According to r²SCAN, tetragonal LaC2 [I4/mmm] has a plasma frequency along the a axis of 5.2 eV and a plasma energy along the c axis of 6.6 eV.